First-principles data

GeSi7 in I-42m
functional: HSE06
conventional cell volume: 326.9 Å³
number of atoms in the cell: 16

ZrIr2Zn in Fm-3m
functional: LDA
conventional cell volume (16 atoms): 239.8 Å³
volume per atom: 14.99 Å³

PbSi7 in Pm
functional: MACE-MPA-0 (machine-learned potential)
conventional cell volume (Z = 2): 360.0 Å³

Pt3Sn2S2 in R-3m
functional: r2SCAN+D3(BJ)
conventional cell volume (hexagonal axes, 21 atoms): 419.0 Å³

SrCa3Pd in Pm-3m
functional: r2SCAN
conventional cell volume (Z = 1): 190.3 Å³
volume per atom: 38.06 Å³

InPbTe2 in P4/mmm
functional: PBEsol
conventional cell volume (4 atoms): 125.5 Å³

LiHTa2O6 in R3
functional: r2SCAN
conventional cell volume (hexagonal axes): 288.5 Å³
number of formula units Z: 3

SrCa4Bi2O2 in Pmm2
functional: PBEsol
conventional cell volume: 221.1 Å³
number of formula units Z: 1
volume per atom: 24.56 Å³

Heusler ScNi2Sn
functional: r2SCAN+rVV10
conventional cell volume (Z = 4): 237.0 Å³

W4MoN5 in P-6m2
functional: PBEsol
conventional cell volume: 100.5 Å³
number of formula units Z: 1
volume per atom: 10.05 Å³

CaIrGe2 in Immm
functional: r2SCAN
conventional cell volume: 618.9 Å³
number of atoms in the cell: 32
volume per atom: 19.34 Å³

Ga2AlSb3 in Cm
functional: PBEsol
conventional cell volume: 690.1 Å³
number of atoms in the cell: 24